First-principles data

Within PET-OMat-S (machine-learned potential), Cr3Si-type Nb3Al is found to have a volume of the conventional unit cell (Z = 2) of 141.7 Å³.
Within HSE06, alpha-Sn is found to have a volume of the conventional unit cell (8 atoms) of 281.5 Å³.
ScZnAlO4 [R3m] was studied in r2SCAN, where its volume of the conventional unit cell (hexagonal axes) equals 226.4 Å³ and its number of atoms in the cell equals 21.
PtAg3 [Pm-3m] was studied in OFR2, where its volume of the conventional unit cell (Z = 1) equals 64.94 Å³.